First-principles data

Q: What does DFT-PBEsol give for TaTiW3 (I4mm)?
A: The formation energy is -0.1 eV/atom.

Task: estimate the r²SCAN+rVV10 result for Rb6Au2Se (R-3m).
Answer: formation energy -0.5 eV/atom

Q: What does DFT-r2SCAN give for hexagonal GaCuSr (P6̄2m)?
A: The formation energy is -0.2 eV/atom.

Task: estimate the DFT-r2SCAN result for VPd2Cu (I4/mmm).
Answer: formation energy -0.2 eV/atom

Task: estimate the BEEF-vdW result for LiAgF2 (R-3m).
Answer: formation energy -2.1 eV/atom

Task: estimate the r²SCAN+U result for orthorhombic CuSiO₃ (Pnma).
Answer: formation energy -2.1 eV/atom

Task: estimate the vdW-DF2 result for orthorhombic GaInAl₂AsSb₃ (Amm2).
Answer: formation energy -0.2 eV/atom

Task: estimate the MACE-MPA-0 (machine-learned potential) result for monoclinic InCa₂SbO₆ (C2/m).
Answer: formation energy -2.3 eV/atom